When Y<sub>6</sub>Mg<sub>23</sub>Ga (Fm-3m) is calculated with r²SCAN, the ratio of absorption cross-section to particle volume for a small sphere suspended in water at wavelengths of 400 to 700 nm is 15 μm²/μm³ and the ratio of absorption cross-section to particle volume for a small sphere suspended in water at wavelengths of 700 to 1350 nm is 4.3 μm²/μm³.
When ScPdAl<sub>4</sub> (Cmcm) is calculated with r²SCAN, the ratio of absorption cross-section to particle volume for a small sphere suspended in water at wavelengths of 400 to 700 nm is 11 μm²/μm³ and the ratio of absorption cross-section to particle volume for a small sphere suspended in water at wavelengths of 700 to 1350 nm is 4.0 μm²/μm³.